When V2AlN (P63/mmc) is calculated with HSE06, the unit-cell volume (Z = 2) is 90.20 Å³.

When Hf₃Ge (No. 223) is calculated with r²SCAN, the conventional cell volume (8 atoms) is 158.8 Å³ and the volume per atom is 19.85 Å³.

When Al₃Co (No. 123) is calculated with r²SCAN, the unit cell volume is 55.11 Å³, the number of formula units Z is 1 and the volume per atom is 13.78 Å³.

We ran PBEsol on MoW₂Si₆ (No. 12) and found that its volume of the conventional unit cell is 242.0 Å³ and its number of atoms in the cell is 18.

When AlIn₂PSb₂ (No. 22) is calculated with PBEsol, the unit cell volume (24 atoms) is 558.4 Å³.

When Al₁₀TiNb (No. 148) is calculated with PBEsol, the unit cell volume (hexagonal axes, 36 atoms) is 576.6 Å³.

We ran r²SCAN on Al₄Au₉Ag₂ (No. 164) and found that its unit-cell volume is 265.5 Å³ and its number of atoms in the cell is 15.

When Ti₃Mn₃ZnMgO₁₂ (No. 146) is calculated with r²SCAN, the cell volume V (hexagonal axes, 60 atoms) is 612.6 Å³.

We ran r²SCAN on Cd₂SSe (No. 31) and found that its cell volume V (8 atoms) is 216.4 Å³.

We ran r²SCAN on FeCaO₂ (No. 113) and found that its unit-cell volume (Z = 2) is 99.76 Å³.

We ran SevenNet-0 (machine-learned potential) on RhFeTi₄ (No. 123) and found that its unit cell volume is 89.82 Å³ and its number of formula units Z is 1.

When YSe₂ (No. 71) is calculated with r²SCAN, the cell volume V (12 atoms) is 309.8 Å³ and the volume per atom is 25.82 Å³.

We ran r²SCAN+rVV10 on Cd₁₂Hg₂GdLiS₁₆ (No. 121) and found that its conventional cell volume (64 atoms) is 1606 Å³.

When rock-salt TiN (Fm-3m) is calculated with PET-OMat-S (machine-learned potential), the volume of the unit cell (Z = 4) is 76.98 Å³.

We ran optPBE-vdW on PtRuTi₄ (No. 123) and found that its cell volume is 94.44 Å³ and its number of atoms in the cell is 6.

We ran r²SCAN+rVV10 on CdBe2Te3 (P42/mnm) and found that its unit cell volume (Z = 4) is 651.6 Å³.

We ran r²SCAN+U on PuPbLiO₅ (No. 15) and found that its unit cell volume (Z = 4) is 487.7 Å³.

We ran PBE on AlIn₃N₂Sb₂ (No. 35) and found that its cell volume V is 365.6 Å³ and its number of formula units Z is 2.

When Al₂Zn₄Ca (No. 139) is calculated with MACE-MPA-0 (machine-learned potential), the volume of the unit cell (14 atoms) is 245.1 Å³.

We ran PET-OMat-S (machine-learned potential) on AgCo (No. 187) and found that its unit cell volume is 29.10 Å³ and its number of formula units Z is 1.

We ran rev-vdW-DF2 on W₄Se₃Te₅ (No. 6) and found that its cell volume V is 296.1 Å³ and its number of formula units Z is 1.

We ran SCAN+rVV10 on MgCa₂NAs (No. 123) and found that its unit cell volume (5 atoms) is 95.24 Å³ and its volume per atom is 19.05 Å³.

We ran r²SCAN on Ni₂TiSi₂ (No. 129) and found that its volume of the unit cell is 127.3 Å³ and its number of atoms in the cell is 10.

We ran MACE-MPA-0 (machine-learned potential) on Ti2FeIr2PdAl2 (P-4m2) and found that its unit-cell volume (8 atoms) is 113.1 Å³.